## La₅ScO₉ (P3m1, trigonal)
MACE-MPA-0+D3(BJ) (machine-learned potential) results
unit cell volume (Z = 1): 229.5 Å³

## Ti₂Rh₆H (Fm3̄m, cubic)
DFT (r2SCAN) results
volume of the conventional unit cell: 455.0 Å³
number of atoms in the cell: 36

## AgInSn (F-43m)
DFT (PBEsol) results
unit cell volume: 288.6 Å³
number of atoms in the cell: 12

## Mg₇CuO₈ (P4/mmm, tetragonal)
r2SCAN+rVV10 results
volume of the unit cell (Z = 1): 147.6 Å³